Calculated properties

| Crystal | Symmetry | Method | ΘD (elastic) [K] |
|---|---|---|---|
| Ir2RhPt | P4mm | r2SCAN | 400.0 |